DFT-r2SCAN predicts that BaZrRuGeO (P4/nmm, No. 129) has a unit cell volume of 192.6 Å³ and a number of atoms in the cell of 10.
DFT-PBEsol gives Ba2BiSbO6 (R-3, No. 148) a cell volume V (hexagonal axes) of 470.2 Å³, a number of atoms in the cell of 30 and a volume per atom of 15.67 Å³.
DFT-r2SCAN predicts that FeAl (P4/mmm, No. 123) has a cell volume (2 atoms) of 25.26 Å³.
DFT-r2SCAN predicts that Sm3AuSnS7 (P63, No. 173) has a cell volume (24 atoms) of 539.8 Å³ and a volume per atom of 22.49 Å³.
DFT-r2SCAN gives HfTiPt9In (I4/mmm, No. 139) a unit-cell volume of 758.1 Å³ and a number of formula units Z of 4.
DFT-r2SCAN predicts that Mn6Fe4Ge5Si (P1, No. 1) has a conventional cell volume of 213.1 Å³ and a number of formula units Z of 1.
DFT-r2SCAN predicts that YVO4 (I41/amd) has a unit cell volume (24 atoms) of 319.7 Å³.
MACE-MPA-0 (machine-learned potential) predicts that BaGa2PbO6 (R-3, No. 148) has a unit cell volume (hexagonal axes, Z = 3) of 487.0 Å³.
DFT (LDA) gives MnRhNiAl (Pmmm, No. 47) a unit cell volume of 48.86 Å³ and a number of formula units Z of 1.
MACE-MPA-0 (machine-learned potential) gives CdCu3Sn2O8 (Imm2) a volume of the unit cell of 356.6 Å³, a number of formula units Z of 2 and a volume per atom of 12.74 Å³.
DFT-r2SCAN gives Ni2AuZn (P4/mmm, No. 123) a conventional cell volume (4 atoms) of 51.32 Å³.
DFT-PBEsol gives LiMgCl2Br (P21/m) a unit cell volume (Z = 2) of 219.7 Å³.
PET-OMat-S (machine-learned potential) predicts that LiNi2Sn (Fm-3m, No. 225) has a volume of the conventional unit cell of 214.9 Å³ and a number of formula units Z of 4.
PW91 predicts that L12 HfRh3 has a volume of the conventional unit cell of 61.61 Å³, a number of formula units Z of 1 and a volume per atom of 15.40 Å³.
DFT-r2SCAN predicts that MnSn3 (P-1) has a volume of the conventional unit cell of 193.5 Å³ and a number of atoms in the cell of 8.
DFT-PBEsol gives Pd3RhNi4As2P2 (I4mm, No. 107) a cell volume V (24 atoms) of 309.8 Å³.